Computed values

Formula, Symmetry, lab value, Theory, Result
K2Sc2NpS6, C2/m, -, r2SCAN+rVV10, vibrational contribution to the entropy at 50 K 31 J/(mol K); vibrational contribution to the entropy at 100 K 102 J/(mol K); vibrational contribution to the entropy at 200 K 238 J/(mol K); vibrational contribution to the entropy at 298 K 334 J/(mol K); vibrational contribution to the entropy at 600 K 518 J/(mol K); vibrational contribution to the entropy at 1000 K 656 J/(mol K)
cubic Mg2Si (dimagnesium silicide), Fm-3m, "standard entropy 82 J/(mol K) (cubic, 298 K)", DFT-r2SCAN, vibrational contribution to the entropy at 50 K 2.7 J/(mol K); vibrational contribution to the entropy at 100 K 16.5 J/(mol K); vibrational contribution to the entropy at 200 K 49.5 J/(mol K); vibrational contribution to the entropy at 298 K 74.7 J/(mol K); vibrational contribution to the entropy at 600 K 124.2 J/(mol K); vibrational contribution to the entropy at 1000 K 161.7 J/(mol K)
monoclinic Rb2Se2O7, C2/c, -, DFT-r2SCAN, vibrational contribution to the entropy at 50 K 56 J/(mol K); vibrational contribution to the entropy at 100 K 129 J/(mol K); vibrational contribution to the entropy at 200 K 235 J/(mol K); vibrational contribution to the entropy at 298 K 315 J/(mol K); vibrational contribution to the entropy at 600 K 477 J/(mol K); vibrational contribution to the entropy at 1000 K 609 J/(mol K)
C10H14MnN8O2, P-1, -, r2SCAN+rVV10, vibrational contribution to the entropy at 50 K 56 J/(mol K); vibrational contribution to the entropy at 100 K 161 J/(mol K); vibrational contribution to the entropy at 200 K 340 J/(mol K); vibrational contribution to the entropy at 298 K 480 J/(mol K); vibrational contribution to the entropy at 600 K 805 J/(mol K); vibrational contribution to the entropy at 1000 K 1124 J/(mol K)
monoclinic AlInTe3, Cc, -, r2SCAN+rVV10, vibrational contribution to the entropy at 50 K 43.0 J/(mol K); vibrational contribution to the entropy at 100 K 94.0 J/(mol K); vibrational contribution to the entropy at 200 K 164.5 J/(mol K); vibrational contribution to the entropy at 298 K 211.0 J/(mol K); vibrational contribution to the entropy at 600 K 295.5 J/(mol K); vibrational contribution to the entropy at 1000 K 359.0 J/(mol K)
rhombohedral MgGa2S4 (magnesium gallium sulfide), R-3m, -, r2SCAN+rVV10, vibrational contribution to the entropy at 50 K 15.4 J/(mol K); vibrational contribution to the entropy at 100 K 53.2 J/(mol K); vibrational contribution to the entropy at 200 K 128.8 J/(mol K); vibrational contribution to the entropy at 298 K 186.9 J/(mol K); vibrational contribution to the entropy at 600 K 301.0 J/(mol K); vibrational contribution to the entropy at 1000 K 388.5 J/(mol K)
orthorhombic NaAuO2 (sodium aurate), Cmcm, -, DFT-r2SCAN, vibrational contribution to the entropy at 50 K 12.8 J/(mol K); vibrational contribution to the entropy at 100 K 34.8 J/(mol K); vibrational contribution to the entropy at 200 K 73.6 J/(mol K); vibrational contribution to the entropy at 298 K 103.6 J/(mol K); vibrational contribution to the entropy at 600 K 165.2 J/(mol K); vibrational contribution to the entropy at 1000 K 214.4 J/(mol K)
monoclinic TmP5 (thulium pentaphosphide), P2_1/m, -, DFT-r2SCAN, vibrational contribution to the entropy at 50 K 12.0 J/(mol K); vibrational contribution to the entropy at 100 K 42.0 J/(mol K); vibrational contribution to the entropy at 200 K 100.8 J/(mol K); vibrational contribution to the entropy at 298 K 148.2 J/(mol K); vibrational contribution to the entropy at 600 K 243.6 J/(mol K); vibrational contribution to the entropy at 1000 K 317.4 J/(mol K)
cubic IrKCs2O6, Fm-3m, -, DFT-r2SCAN, vibrational contribution to the entropy at 50 K 49 J/(mol K); vibrational contribution to the entropy at 100 K 120 J/(mol K); vibrational contribution to the entropy at 200 K 223 J/(mol K); vibrational contribution to the entropy at 298 K 298 J/(mol K); vibrational contribution to the entropy at 600 K 453 J/(mol K); vibrational contribution to the entropy at 1000 K 575 J/(mol K)
monoclinic Sn2Te5, C2/m, -, r2SCAN+rVV10, vibrational contribution to the entropy at 50 K 83.3 J/(mol K); vibrational contribution to the entropy at 100 K 172.9 J/(mol K); vibrational contribution to the entropy at 200 K 284.2 J/(mol K); vibrational contribution to the entropy at 298 K 351.4 J/(mol K); vibrational contribution to the entropy at 600 K 472.5 J/(mol K); vibrational contribution to the entropy at 1000 K 561.4 J/(mol K)
AgPS3, C2/m, -, DFT-r2SCAN, vibrational contribution to the entropy at 50 K 31.0 J/(mol K); vibrational contribution to the entropy at 100 K 67.5 J/(mol K); vibrational contribution to the entropy at 200 K 123.5 J/(mol K); vibrational contribution to the entropy at 298 K 164.0 J/(mol K); vibrational contribution to the entropy at 600 K 244.5 J/(mol K); vibrational contribution to the entropy at 1000 K 306.5 J/(mol K)
ThCr2Si2-type Ni2BaAs2, -, -, DFT-r2SCAN, vibrational contribution to the entropy at 50 K 30.0 J/(mol K); vibrational contribution to the entropy at 100 K 77.5 J/(mol K); vibrational contribution to the entropy at 200 K 148.0 J/(mol K); vibrational contribution to the entropy at 298 K 194.5 J/(mol K); vibrational contribution to the entropy at 600 K 279.5 J/(mol K); vibrational contribution to the entropy at 1000 K 342.5 J/(mol K)
cubic Bi5Gd3O12, I-43m, -, DFT-r2SCAN, vibrational contribution to the entropy at 50 K 64 J/(mol K); vibrational contribution to the entropy at 100 K 180 J/(mol K); vibrational contribution to the entropy at 200 K 380 J/(mol K); vibrational contribution to the entropy at 298 K 534 J/(mol K); vibrational contribution to the entropy at 600 K 848 J/(mol K); vibrational contribution to the entropy at 1000 K 1094 J/(mol K)
half-Heusler NiScSb, -, -, DFT-r2SCAN, vibrational contribution to the entropy at 50 K 5.4 J/(mol K); vibrational contribution to the entropy at 100 K 25.5 J/(mol K); vibrational contribution to the entropy at 200 K 63.6 J/(mol K); vibrational contribution to the entropy at 298 K 90.3 J/(mol K); vibrational contribution to the entropy at 600 K 140.7 J/(mol K); vibrational contribution to the entropy at 1000 K 178.5 J/(mol K)
NaFeGe2O6, C2/c, -, r2SCAN+U, vibrational contribution to the entropy at 50 K 11 J/(mol K); vibrational contribution to the entropy at 100 K 45 J/(mol K); vibrational contribution to the entropy at 200 K 124 J/(mol K); vibrational contribution to the entropy at 298 K 191 J/(mol K); vibrational contribution to the entropy at 600 K 338 J/(mol K); vibrational contribution to the entropy at 1000 K 458 J/(mol K)
KCO2N3, P21/c, -, DFT-r2SCAN, vibrational contribution to the entropy at 50 K 21.7 J/(mol K); vibrational contribution to the entropy at 100 K 60.2 J/(mol K); vibrational contribution to the entropy at 200 K 116.9 J/(mol K); vibrational contribution to the entropy at 298 K 157.5 J/(mol K); vibrational contribution to the entropy at 600 K 246.4 J/(mol K); vibrational contribution to the entropy at 1000 K 324.1 J/(mol K)
tetragonal ordered Ba0.8Sr0.2F2, I4/m, -, DFT-r2SCAN, vibrational contribution to the entropy at 50 K 8.1 J/(mol K); vibrational contribution to the entropy at 100 K 28.5 J/(mol K); vibrational contribution to the entropy at 200 K 66.3 J/(mol K); vibrational contribution to the entropy at 298 K 93.0 J/(mol K); vibrational contribution to the entropy at 600 K 143.1 J/(mol K); vibrational contribution to the entropy at 1000 K 180.9 J/(mol K)
cubic Sc5La3O12, Ia-3d, -, DFT-r2SCAN, vibrational contribution to the entropy at 50 K 24 J/(mol K); vibrational contribution to the entropy at 100 K 96 J/(mol K); vibrational contribution to the entropy at 200 K 266 J/(mol K); vibrational contribution to the entropy at 298 K 410 J/(mol K); vibrational contribution to the entropy at 600 K 716 J/(mol K); vibrational contribution to the entropy at 1000 K 962 J/(mol K)
tetragonal RuSnSbO6, P4_2nm, -, DFT-r2SCAN, vibrational contribution to the entropy at 50 K 5.4 J/(mol K); vibrational contribution to the entropy at 100 K 30.6 J/(mol K); vibrational contribution to the entropy at 200 K 93.6 J/(mol K); vibrational contribution to the entropy at 298 K 151.2 J/(mol K); vibrational contribution to the entropy at 600 K 282.6 J/(mol K); vibrational contribution to the entropy at 1000 K 391.5 J/(mol K)
xenotime terbium(III) phosphate (TbPO4), -, -, DFT-r2SCAN, vibrational contribution to the entropy at 50 K 5.4 J/(mol K); vibrational contribution to the entropy at 100 K 23.4 J/(mol K); vibrational contribution to the entropy at 200 K 64.2 J/(mol K); vibrational contribution to the entropy at 298 K 99.0 J/(mol K); vibrational contribution to the entropy at 600 K 180.0 J/(mol K); vibrational contribution to the entropy at 1000 K 250.2 J/(mol K)
monoclinic Ge2SbSe3, P2_1/m, -, r2SCAN+rVV10, vibrational contribution to the entropy at 50 K 43.8 J/(mol K); vibrational contribution to the entropy at 100 K 105.6 J/(mol K); vibrational contribution to the entropy at 200 K 192.6 J/(mol K); vibrational contribution to the entropy at 298 K 249.0 J/(mol K); vibrational contribution to the entropy at 600 K 351.6 J/(mol K); vibrational contribution to the entropy at 1000 K 427.8 J/(mol K)
monoclinic CrPSe2S2, C2/m, -, r2SCAN+rVV10, vibrational contribution to the entropy at 50 K 16.2 J/(mol K); vibrational contribution to the entropy at 100 K 52.2 J/(mol K); vibrational contribution to the entropy at 200 K 118.8 J/(mol K); vibrational contribution to the entropy at 298 K 168.0 J/(mol K); vibrational contribution to the entropy at 600 K 265.2 J/(mol K); vibrational contribution to the entropy at 1000 K 340.2 J/(mol K)
triclinic V2OF5, P1, -, r2SCAN+U, vibrational contribution to the entropy at 100 K 37.6 J/(mol K); vibrational contribution to the entropy at 200 K 106.4 J/(mol K); vibrational contribution to the entropy at 298 K 164.8 J/(mol K); vibrational contribution to the entropy at 600 K 288.0 J/(mol K); vibrational contribution to the entropy at 1000 K 385.6 J/(mol K)
Nd2AlO3N, I4mm, -, DFT-r2SCAN, vibrational contribution to the entropy at 50 K 8.4 J/(mol K); vibrational contribution to the entropy at 100 K 33.6 J/(mol K); vibrational contribution to the entropy at 200 K 90.3 J/(mol K); vibrational contribution to the entropy at 298 K 139.3 J/(mol K); vibrational contribution to the entropy at 600 K 245.0 J/(mol K); vibrational contribution to the entropy at 1000 K 330.4 J/(mol K)
tetragonal CaZrAs2O8, I-4m2, -, DFT-r2SCAN, vibrational contribution to the entropy at 50 K 10 J/(mol K); vibrational contribution to the entropy at 100 K 47 J/(mol K); vibrational contribution to the entropy at 200 K 137 J/(mol K); vibrational contribution to the entropy at 298 K 215 J/(mol K); vibrational contribution to the entropy at 600 K 388 J/(mol K); vibrational contribution to the entropy at 1000 K 530 J/(mol K)
monoclinic ordered In0.5Al0.5S, C2/m, -, r2SCAN+rVV10, vibrational contribution to the entropy at 50 K 9.2 J/(mol K); vibrational contribution to the entropy at 100 K 23.0 J/(mol K); vibrational contribution to the entropy at 200 K 45.4 J/(mol K); vibrational contribution to the entropy at 298 K 62.0 J/(mol K); vibrational contribution to the entropy at 600 K 94.4 J/(mol K); vibrational contribution to the entropy at 1000 K 119.2 J/(mol K)
rhombohedral DyNaS2, R-3m, -, DFT-r2SCAN, vibrational contribution to the entropy at 50 K 11.6 J/(mol K); vibrational contribution to the entropy at 100 K 40.4 J/(mol K); vibrational contribution to the entropy at 200 K 92.0 J/(mol K); vibrational contribution to the entropy at 298 K 127.6 J/(mol K); vibrational contribution to the entropy at 600 K 194.8 J/(mol K); vibrational contribution to the entropy at 1000 K 245.2 J/(mol K)
γ′-trinickel aluminide (Ni3Al), -, "standard entropy 113.8 J/(mol K) (cubic, 298 K)", DFT-r2SCAN, vibrational contribution to the entropy at 50 K 3.6 J/(mol K); vibrational contribution to the entropy at 100 K 22.4 J/(mol K); vibrational contribution to the entropy at 200 K 66.4 J/(mol K); vibrational contribution to the entropy at 298 K 100.0 J/(mol K); vibrational contribution to the entropy at 600 K 166.0 J/(mol K); vibrational contribution to the entropy at 1000 K 216.0 J/(mol K)
SrMg2MoN4, Pmn21, -, DFT-r2SCAN, vibrational contribution to the entropy at 50 K 9.6 J/(mol K); vibrational contribution to the entropy at 100 K 35.2 J/(mol K); vibrational contribution to the entropy at 200 K 94.4 J/(mol K); vibrational contribution to the entropy at 298 K 147.2 J/(mol K); vibrational contribution to the entropy at 600 K 264.8 J/(mol K); vibrational contribution to the entropy at 1000 K 360.8 J/(mol K)
rhombohedral MoSiP3O11, R-3c, -, r2SCAN+U, vibrational contribution to the entropy at 50 K 16 J/(mol K); vibrational contribution to the entropy at 100 K 58 J/(mol K); vibrational contribution to the entropy at 200 K 150 J/(mol K); vibrational contribution to the entropy at 298 K 235 J/(mol K); vibrational contribution to the entropy at 600 K 440 J/(mol K); vibrational contribution to the entropy at 1000 K 621 J/(mol K)
monoclinic Ag2GeF6 (silver hexafluorogermanate), P2_1/c, -, DFT-r2SCAN, vibrational contribution to the entropy at 50 K 52.2 J/(mol K); vibrational contribution to the entropy at 100 K 112.5 J/(mol K); vibrational contribution to the entropy at 200 K 207.0 J/(mol K); vibrational contribution to the entropy at 298 K 277.2 J/(mol K); vibrational contribution to the entropy at 600 K 420.3 J/(mol K); vibrational contribution to the entropy at 1000 K 531.0 J/(mol K)
ScNbIr2Bi2, Pmn21, -, DFT-r2SCAN, vibrational contribution to the entropy at 50 K 24.6 J/(mol K); vibrational contribution to the entropy at 100 K 78.0 J/(mol K); vibrational contribution to the entropy at 200 K 162.0 J/(mol K); vibrational contribution to the entropy at 298 K 217.8 J/(mol K); vibrational contribution to the entropy at 600 K 319.8 J/(mol K); vibrational contribution to the entropy at 1000 K 395.4 J/(mol K)